1. Fd-3m NdMg2(111) on P42/nmc HfO2(101): r2SCAN+rVV10 (remark: this method failed a lab check: work of separation) work of interfacial separation 1.55 J/m²
2. xenotime YPO4 (I41/amd): revPBE+D3 (remark: the highest polar mode's) zone-center transverse-optic mode frequency ωTO 1027 cm^-1